[r2SCAN+U] NiKP3O9 in R3: net spin moment = 0.14 μ_B/atom
[r2SCAN+U] Mn5O8 in R-3m: nearest-neighbour bond length d(Mn–O) = 1.91 Å
[r²SCAN] Ag2CaBaP2 in P-3m1: formation enthalpy = -0.87 eV per atom
[r2SCAN with HSE06 band edges] arsenopyrite (iron arsenide sulfide), oxygen-for-sulfur substitution: unpaired-electron count n_unp at a net charge of +2 = 2, unpaired-electron count n_unp at a net charge of +1 = 1, unpaired-electron count n_unp at a net charge of 0 = 0.00, unpaired-electron count n_unp at a net charge of -1 = 1
[rVV10] carbon dioxide in R-3c: lowest optical phonon frequency at Γ (imaginary shown as negative) = 27.55 cm^-1
[r²SCAN] scandium monoselenide in P6_3/mmc, (20-21) slab: surface energy per unit area = 0.94 J/m²
[r²SCAN] GaNbFe2 in P4/mmm: reflectance at a wavelength of 450 nm = 56 %, reflectance at a wavelength of 550 nm = 60 %, reflectance at a wavelength of 633 nm = 59 %, reflectance at a wavelength of 650 nm = 60 %
[r²SCAN] Sc2Rh4Pd2B in I4/mmm: Vzz at the Pd nucleus = -4.33 ×10²¹ V/m², EFG asymmetry parameter η at the Pd site = 0.00, modulus of the palladium nuclear quadrupole coupling e²Qq/h = 69.1 MHz, highest Pd NQR frequency = 20.7 MHz, Vzz at the B nucleus = 0.57 ×10²¹ V/m², EFG asymmetry parameter η at the B site = 0.00
[r2SCAN+rVV10] CaSbSe2F in P4/nmm: Vzz at the Ca nucleus = 1.73 ×10²¹ V/m², EFG asymmetry parameter η at the Ca site = 0.00, modulus of the calcium nuclear quadrupole coupling e²Qq/h = 1.70 MHz, highest Ca NQR frequency = 0.365 MHz, Vzz at the Sb nucleus = -13.7 ×10²¹ V/m², EFG asymmetry parameter η at the Sb site = 0.00
[PET-OMat-S+D3(BJ) (machine-learned potential)] CdAgSbS4 in I-4: elastic constant C44 = 16.96 GPa, polycrystalline Poisson's ratio ν (Hill average) = 0.348, vL (polycrystal) = 2.868 km s⁻¹, transverse elastic wave velocity in the polycrystal = 1.385 km s⁻¹, Debye temperature from elastic wave velocities = 157.4 K
[HSE06] AlScSe3 in Ama2: calculated minimum direct energy gap = 2.39 eV
[OFR2] Mo3Zn2O8 in P6_3mc (remark: doubtful: this method may have relaxed the cell to another structure than the given one): average DOS within approximately ±0.4 eV of the Fermi level = 0.086 states/eV per atom